Simulation summary

Formula & Space group & Method & Result \\
\hline
Nb$_2$VNi & Ama2 & PBEsol & cell volume V (Z = 4) 235.6 Å³; volume per atom 14.73 Å³ \\
CoZn$_3$ & I4/mmm & r2SCAN & cell volume V 99.52 Å³; number of formula units Z 2 \\